{"formula": "La2Pd3As", "sg": "Fmmm", "xc": "r2SCAN meta-GGA", "5d-projected electron count per La site in the occupied bands": 1.9, "lanthanum 5d band centre (filled states only, Fermi level at zero) [eV]": -2.54, "4f-projected electron count per La site in the occupied bands": 0.2, "lanthanum 4f band centre (filled states only, Fermi level at zero) [eV]": -1.96, "4d-projected electron count per Pd site in the occupied bands": 9.3, "palladium 4d band centre (filled states only, Fermi level at zero) [eV]": -2.98}
{"formula": "NaYS2", "sg": "R-3m", "xc": "r2SCAN meta-GGA", "4d-projected electron count per Y site in the occupied bands": 1.7, "3p-projected electron count per S site in the occupied bands": 4.9, "normalized first moment of the occupied S 3p projected density of states about the VBM [eV]": -1.50}
{"formula": "Mg2Pd2Sn", "sg": "P4/mbm", "xc": "r2SCAN meta-GGA", "4d-projected electron count per Pd site in the occupied bands": 9.6, "palladium 4d band centre (filled states only, Fermi level at zero) [eV]": -3.22, "5s-projected electron count per Sn site in the occupied bands": 1.6, "tin 5s band centre (filled states only, Fermi level at zero) [eV]": -7.45, "5p-projected electron count per Sn site in the occupied bands": 3.1, "tin 5p band centre (filled states only, Fermi level at zero) [eV]": -3.17}
{"formula": "La3FeAlS7", "sg": "P63", "xc": "r2SCAN meta-GGA", "3p-projected electron count per S site in the occupied bands": 4.7, "normalized first moment of the occupied S 3p projected density of states about the VBM [eV]": -3.05}
{"formula": "CaLaCo4Si2", "sg": "P-6m2", "xc": "r2SCAN meta-GGA", "3p-projected electron count per Si site in the occupied bands": 3.4, "silicon 3p band centre (filled states only, Fermi level at zero) [eV]": -3.62}
{"formula": "DyCrTeO6", "sg": "P-31c", "xc": "r2SCAN+U", "5p-projected electron count per Te site in the occupied bands": 1.2, "normalized first moment of the occupied Te 5p projected density of states about the VBM [eV]": -6.15, "2p-projected electron count per O site in the occupied bands": 5.0, "normalized first moment of the occupied O 2p projected density of states about the VBM [eV]": -3.24}
{"formula": "Ag14Sn2Te9", "sg": "P-1", "xc": "r2SCAN+rVV10", "4d-projected electron count per Ag site in the occupied bands": 9.9, "normalized first moment of the occupied Ag 4d projected density of states about the VBM [eV]": -4.47, "5s-projected electron count per Sn site in the occupied bands": 1.9, "normalized first moment of the occupied Sn 5s projected density of states about the VBM [eV]": -6.32, "5p-projected electron count per Sn site in the occupied bands": 2.1, "5s-projected electron count per Te site in the occupied bands": 1.8}
{"formula": "Ba3MnMo2O9", "sg": "C2", "xc": "r2SCAN+U", "5p-projected electron count per Ba site in the occupied bands": 5.9, "normalized first moment of the occupied Ba 5p projected density of states about the VBM [eV]": -12.20, "3d-projected electron count per Mn site in the occupied bands": 5.2, "normalized first moment of the occupied Mn 3d projected density of states about the VBM [eV]": -2.88, "4d-projected electron count per Mo site in the occupied bands": 3.5, "normalized first moment of the occupied Mo 4d projected density of states about the VBM [eV]": -4.98}
{"formula": "Sc4Mg3In2", "sg": "P-3m1", "xc": "r2SCAN meta-GGA", "3d-projected electron count per Sc site in the occupied bands": 1.9, "scandium 3d band centre (filled states only, Fermi level at zero) [eV]": -1.23, "5s-projected electron count per In site in the occupied bands": 1.4, "indium 5s band centre (filled states only, Fermi level at zero) [eV]": -5.94, "5p-projected electron count per In site in the occupied bands": 3.2, "indium 5p band centre (filled states only, Fermi level at zero) [eV]": -2.16}
{"formula": "NiBiAs", "sg": "Pmn21", "xc": "r2SCAN meta-GGA", "3d-projected electron count per Ni site in the occupied bands": 8.8, "nickel 3d band centre (filled states only, Fermi level at zero) [eV]": -2.34, "6s-projected electron count per Bi site in the occupied bands": 1.8, "bismuth 6s band centre (filled states only, Fermi level at zero) [eV]": -11.13, "6p-projected electron count per Bi site in the occupied bands": 3.1, "bismuth 6p band centre (filled states only, Fermi level at zero) [eV]": -3.34}
{"formula": "LiYPtGe2", "sg": "I-4m2", "xc": "r2SCAN meta-GGA", "4d-projected electron count per Y site in the occupied bands": 2.1, "yttrium 4d band centre (filled states only, Fermi level at zero) [eV]": -2.32, "5d-projected electron count per Pt site in the occupied bands": 9.0, "platinum 5d band centre (filled states only, Fermi level at zero) [eV]": -3.59, "4s-projected electron count per Ge site in the occupied bands": 1.4, "germanium 4s band centre (filled states only, Fermi level at zero) [eV]": -8.99}
{"formula": "Sc2(CO3)3", "sg": "I213", "xc": "r2SCAN meta-GGA", "3d-projected electron count per Sc site in the occupied bands": 1.1, "normalized first moment of the occupied Sc 3d projected density of states about the VBM [eV]": -2.72, "2p-projected electron count per C site in the occupied bands": 1.4, "normalized first moment of the occupied C 2p projected density of states about the VBM [eV]": -5.26, "2p-projected electron count per O site in the occupied bands": 4.7, "normalized first moment of the occupied O 2p projected density of states about the VBM [eV]": -2.64}
{"formula": "ZnSb2O3Br2", "sg": "P-1", "xc": "r2SCAN+rVV10", "3d-projected electron count per Zn site in the occupied bands": 9.9, "normalized first moment of the occupied Zn 3d projected density of states about the VBM [eV]": -5.11, "5s-projected electron count per Sb site in the occupied bands": 1.6, "normalized first moment of the occupied Sb 5s projected density of states about the VBM [eV]": -6.39, "5p-projected electron count per Sb site in the occupied bands": 1.6, "normalized first moment of the occupied Sb 5p projected density of states about the VBM [eV]": -3.49}
{"formula": "La3Co4Ni2", "sg": "C2/m", "xc": "r2SCAN meta-GGA", "3d-projected electron count per Ni site in the occupied bands": 8.8, "nickel 3d band centre (filled states only, Fermi level at zero) [eV]": -2.16}
{"formula": "Nb5Cr4Mn", "sg": "P4/mmm", "xc": "r2SCAN meta-GGA", "4d-projected electron count per Nb site in the occupied bands": 4.2, "niobium 4d band centre (filled states only, Fermi level at zero) [eV]": -2.25, "3d-projected electron count per Cr site in the occupied bands": 5.1, "chromium 3d band centre (filled states only, Fermi level at zero) [eV]": -1.58, "3d-projected electron count per Mn site in the occupied bands": 5.9, "manganese 3d band centre (filled states only, Fermi level at zero) [eV]": -1.72}
{"formula": "TaZnAl4", "sg": "Pmmm", "xc": "r2SCAN meta-GGA", "5d-projected electron count per Ta site in the occupied bands": 4.4, "tantalum 5d band centre (filled states only, Fermi level at zero) [eV]": -2.28, "3d-projected electron count per Zn site in the occupied bands": 9.9, "zinc 3d band centre (filled states only, Fermi level at zero) [eV]": -7.95, "3p-projected electron count per Al site in the occupied bands": 2.3, "aluminum 3p band centre (filled states only, Fermi level at zero) [eV]": -4.12}
{"formula": "C18H17BrOTi", "sg": "P-1", "xc": "r2SCAN+rVV10", "2p-projected electron count per O site in the occupied bands": 4.5, "normalized first moment of the occupied O 2p projected density of states about the VBM [eV]": -4.95, "4p-projected electron count per Br site in the occupied bands": 5.6, "normalized first moment of the occupied Br 4p projected density of states about the VBM [eV]": -1.15}
{"formula": "CaCuTi(PO4)3", "sg": "R3c", "xc": "r2SCAN meta-GGA", "2p-projected electron count per O site in the occupied bands": 5.0, "normalized first moment of the occupied O 2p projected density of states about the VBM [eV]": -3.08}
{"formula": "Ba2LuAuO6", "sg": "Fm-3m", "xc": "r2SCAN meta-GGA", "5p-projected electron count per Ba site in the occupied bands": 5.9, "normalized first moment of the occupied Ba 5p projected density of states about the VBM [eV]": -10.35, "5d-projected electron count per Lu site in the occupied bands": 1.4, "normalized first moment of the occupied Lu 5d projected density of states about the VBM [eV]": -2.61, "4f-projected electron count per Lu site in the occupied bands": 14, "normalized first moment of the occupied Lu 4f projected density of states about the VBM [eV]": -1.85}
{"formula": "Y3Mg3PdCuZn", "sg": "P-6", "xc": "r2SCAN meta-GGA", "4d-projected electron count per Y site in the occupied bands": 2.4, "yttrium 4d band centre (filled states only, Fermi level at zero) [eV]": -1.66, "4d-projected electron count per Pd site in the occupied bands": 9.3, "palladium 4d band centre (filled states only, Fermi level at zero) [eV]": -3.48, "3d-projected electron count per Cu site in the occupied bands": 9.8, "copper 3d band centre (filled states only, Fermi level at zero) [eV]": -3.12}
{"formula": "La2FeSn4", "sg": "Amm2", "xc": "r2SCAN meta-GGA", "5s-projected electron count per Sn site in the occupied bands": 1.4, "tin 5s band centre (filled states only, Fermi level at zero) [eV]": -7.37, "5p-projected electron count per Sn site in the occupied bands": 2.7, "tin 5p band centre (filled states only, Fermi level at zero) [eV]": -2.39}
{"formula": "La2Pd4InSb3", "sg": "P-4m2", "xc": "r2SCAN meta-GGA", "5s-projected electron count per In site in the occupied bands": 1.2, "indium 5s band centre (filled states only, Fermi level at zero) [eV]": -5.83, "5p-projected electron count per In site in the occupied bands": 2.1, "indium 5p band centre (filled states only, Fermi level at zero) [eV]": -3.09, "5s-projected electron count per Sb site in the occupied bands": 1.5, "antimony 5s band centre (filled states only, Fermi level at zero) [eV]": -10.03}
{"formula": "NH4LiSO4", "sg": "Pna21", "xc": "r2SCAN meta-GGA", "2p-projected electron count per O site in the occupied bands": 5.0, "normalized first moment of the occupied O 2p projected density of states about the VBM [eV]": -2.52}
{"formula": "Nb4SiC2S", "sg": "P-6m2", "xc": "r2SCAN meta-GGA", "4d-projected electron count per Nb site in the occupied bands": 4.1, "niobium 4d band centre (filled states only, Fermi level at zero) [eV]": -3.82, "3p-projected electron count per Si site in the occupied bands": 2.8, "silicon 3p band centre (filled states only, Fermi level at zero) [eV]": -3.14, "2p-projected electron count per C site in the occupied bands": 3.2, "carbon 2p band centre (filled states only, Fermi level at zero) [eV]": -4.82}
{"formula": "Cs2Ru(NO)Cl5·2H2O", "sg": "P21/c", "xc": "r2SCAN meta-GGA", "5p-projected electron count per Cs site in the occupied bands": 6.0, "normalized first moment of the occupied Cs 5p projected density of states about the VBM [eV]": -6.76, "4d-projected electron count per Ru site in the occupied bands": 6.2, "normalized first moment of the occupied Ru 4d projected density of states about the VBM [eV]": -2.74, "2p-projected electron count per O site in the occupied bands": 4.6, "normalized first moment of the occupied O 2p projected density of states about the VBM [eV]": -5.42}
{"formula": "FrK2At3", "sg": "P-3m1", "xc": "r2SCAN+rVV10", "3p-projected electron count per K site in the occupied bands": 6.0, "normalized first moment of the occupied K 3p projected density of states about the VBM [eV]": -12.64, "6p-projected electron count per At site in the occupied bands": 5.7, "normalized first moment of the occupied At 6p projected density of states about the VBM [eV]": -0.56}
{"formula": "Sc3Fe4Si4", "sg": "Immm", "xc": "r2SCAN meta-GGA", "3d-projected electron count per Sc site in the occupied bands": 2.0, "scandium 3d band centre (filled states only, Fermi level at zero) [eV]": -2.17, "3d-projected electron count per Fe site in the occupied bands": 6.8, "iron 3d band centre (filled states only, Fermi level at zero) [eV]": -2.56, "3p-projected electron count per Si site in the occupied bands": 3.3, "silicon 3p band centre (filled states only, Fermi level at zero) [eV]": -3.26}
{"formula": "C10H20O2", "sg": "P21", "xc": "r2SCAN+rVV10", "2p-projected electron count per C site in the occupied bands": 3.0, "normalized first moment of the occupied C 2p projected density of states about the VBM [eV]": -3.72, "1s-projected electron count per H site in the occupied bands": 0.7, "normalized first moment of the occupied H 1s projected density of states about the VBM [eV]": -4.33, "2p-projected electron count per O site in the occupied bands": 4.8, "normalized first moment of the occupied O 2p projected density of states about the VBM [eV]": -3.13}
{"formula": "UGa2", "sg": "P6/mmm", "xc": "r2SCAN meta-GGA", "6d-projected electron count per U site in the occupied bands": 2.6, "uranium 6d band centre (filled states only, Fermi level at zero) [eV]": -2.31, "5f-projected electron count per U site in the occupied bands": 2.9, "uranium 5f band centre (filled states only, Fermi level at zero) [eV]": -0.64, "4s-projected electron count per Ga site in the occupied bands": 0.9, "gallium 4s band centre (filled states only, Fermi level at zero) [eV]": -7.06}
{"formula": "NaFe2Mo2O8(OH)·H2O", "sg": "Cm", "xc": "r2SCAN+U", "3d-projected electron count per Fe site in the occupied bands": 6.1, "normalized first moment of the occupied Fe 3d projected density of states about the VBM [eV]": -3.36, "4d-projected electron count per Mo site in the occupied bands": 3.4, "normalized first moment of the occupied Mo 4d projected density of states about the VBM [eV]": -5.63, "2p-projected electron count per O site in the occupied bands": 4.9, "normalized first moment of the occupied O 2p projected density of states about the VBM [eV]": -4.27}
{"formula": "ScAm2TaO7", "sg": "Imma", "xc": "r2SCAN meta-GGA", "5d-projected electron count per Ta site in the occupied bands": 2.3, "normalized first moment of the occupied Ta 5d projected density of states about the VBM [eV]": -6.10, "2p-projected electron count per O site in the occupied bands": 4.9, "normalized first moment of the occupied O 2p projected density of states about the VBM [eV]": -4.44}
{"formula": "YTaSn", "sg": "P4/nmm", "xc": "r2SCAN meta-GGA", "5p-projected electron count per Sn site in the occupied bands": 3.1, "tin 5p band centre (filled states only, Fermi level at zero) [eV]": -2.64}